Task: estimate the r2SCAN result for Eu3GaO6 in Cmc21.
Answer: shear modulus 58.2 GPa, Young's modulus 153 GPa, Poisson ratio 0.31, density 7.33 g/cm³, hydrostatic bulk modulus 132 GPa and universal anisotropy index 0.28

Task: estimate the r2SCAN+rVV10 result for C10H10N4 in P-1.
Answer: shear modulus 6.6 GPa, Young's modulus 17.0 GPa, Poisson ratio 0.29, density 1.45 g/cm³, hydrostatic bulk modulus 12.6 GPa and universal anisotropy index 5.0

Task: estimate the r2SCAN result for Ti6BAs2 in P-62m.
Answer: shear modulus 105 GPa, Young's modulus 257 GPa, Poisson ratio 0.23, density 5.59 g/cm³, hydrostatic bulk modulus 155 GPa and universal anisotropy index 0.09

Task: estimate the r2SCAN+rVV10 result for C16H22O14P4Pr2 in P-1.
Answer: shear modulus 16.1 GPa, Young's modulus 41.9 GPa, Poisson ratio 0.30, density 2.44 g/cm³, hydrostatic bulk modulus 32.3 GPa and universal anisotropy index 1.1

Task: estimate the r2SCAN result for Sr3Mg2Ag4 in C2/m.
Answer: shear modulus 14.7 GPa, Young's modulus 38.7 GPa, Poisson ratio 0.32, density 4.93 g/cm³, hydrostatic bulk modulus 35.4 GPa and universal anisotropy index 0.75

Task: estimate the r2SCAN result for Mg8Ir2Zn in C2/m.
Answer: shear modulus 33.0 GPa, Young's modulus 84.5 GPa, Poisson ratio 0.28, density 5.36 g/cm³, hydrostatic bulk modulus 62.6 GPa and universal anisotropy index 1.8

Task: estimate the r2SCAN result for TaVIrPt in Pmmm.
Answer: shear modulus 137 GPa, Young's modulus 350 GPa, Poisson ratio 0.28, density 17.1 g/cm³, hydrostatic bulk modulus 259 GPa and universal anisotropy index 0.79

Task: estimate the r2SCAN result for HfWCr in Imma.
Answer: shear modulus 85.5 GPa, Young's modulus 220 GPa, Poisson ratio 0.29, density 13.8 g/cm³, hydrostatic bulk modulus 169 GPa and universal anisotropy index 0.13